DFT results

DFT-r2SCAN gives tetragonal As₂BeGaLi [P4̄m2] a cell volume V of 88.40 Å³ and a number of formula units Z of 1.

PET-OMat-S (machine-learned potential) gives tetragonal MoN₄Na₂Sn [I4̄] a conventional cell volume (Z = 2) of 253.6 Å³.

DFT-PBEsol gives willemite-II Si3N4 [I-43d] a volume of the unit cell of 269.2 Å³ and a number of atoms in the cell of 28.

SevenNet-0 (machine-learned potential) predicts that tetragonal Co₂FeNPt [P4/mmm] has a unit cell volume (Z = 1) of 53.65 Å³.

r2SCAN+rVV10 predicts that cubic CuRbS₃Te [P2₁3] has a unit cell volume of 718.3 Å³, a number of formula units Z of 4 and a volume per atom of 29.93 Å³.

DFT-r2SCAN predicts that PbPd2TiO5 [Cmmm] has a unit cell volume (36 atoms) of 470.5 Å³ and a volume per atom of 13.07 Å³.

HISS predicts that MgTi2CSn [P4/mmm] has a cell volume V of 76.36 Å³, a number of atoms in the cell of 5 and a volume per atom of 15.27 Å³.

DFT-r2SCAN predicts that monoclinic Co₄NiSi₄V₃ [Pm] (remark: doubtful) has a cell volume (12 atoms) of 141.5 Å³.

DFT-r2SCAN predicts that tetragonal AlGaTe₄Zn [I4̄] has a conventional cell volume of 432.6 Å³ and a number of atoms in the cell of 14.

DFT-r2SCAN gives Co2InGe [Fm-3m] a unit cell volume of 216.6 Å³ and a number of formula units Z of 4.

DFT-HSE06 predicts that tetragonal Al₂CuIr₂MnZr₂ [P4̄m2] has a cell volume (8 atoms) of 121.5 Å³.

r2SCAN+U gives orthorhombic O₅Ti₂Y [Pmn2₁] a unit cell volume (Z = 2) of 204.5 Å³.

DFT-PBEsol predicts that tetragonal BiCa₄ISe₂ [I4/mmm] has a cell volume (16 atoms) of 466.5 Å³ and a volume per atom of 29.16 Å³.

DFT-r2SCAN predicts that hexagonal C₄MoNZr₄ [P6₃/mmc] has a volume of the conventional unit cell (Z = 2) of 244.0 Å³.

MACE-MPA-0 (machine-learned potential) gives tetragonal LiNbO₃ (lithium niobate) [P4mm] a unit cell volume of 67.14 Å³ and a number of formula units Z of 1.

HISS gives monoclinic Fe₃Mn₂NiPt₆ [C2/m] (remark: not the ground state; doubtful: the cell isn't fully relaxed) a unit cell volume of 352.4 Å³ and a number of formula units Z of 2.

GFN1-xTB (tight binding) gives tetragonal C₅NbSi₄ [I4̄m2] a unit-cell volume of 236.3 Å³ and a number of formula units Z of 2.

r2SCAN+U gives alpha-manganese orthogermanate a unit cell volume of 342.4 Å³, a number of formula units Z of 4 and a volume per atom of 12.23 Å³.

DFT-r2SCAN gives orthorhombic As₂BaMgSr [Cmc2₁] a cell volume (20 atoms) of 611.8 Å³.

DFT (LDA) gives cubic PtSnZn [F4̄3m] a unit-cell volume (Z = 4) of 225.5 Å³.

DFT-r2SCAN gives rhombohedral GeO₃Sn [R3̄] a unit cell volume (hexagonal axes, 30 atoms) of 463.2 Å³.

r2SCAN+D4 predicts that monoclinic FH₃NP [P2₁/c] has a volume of the unit cell (Z = 4) of 260.2 Å³ and a volume per atom of 10.84 Å³.

revTPSS predicts that omega-tantalum has a unit cell volume of 54.22 Å³, a number of atoms in the cell of 3 and a volume per atom of 18.07 Å³.

DFT-PBEsol predicts that orthorhombic As₃Sc₄Se [Cmmm] has a unit-cell volume (Z = 2) of 316.2 Å³.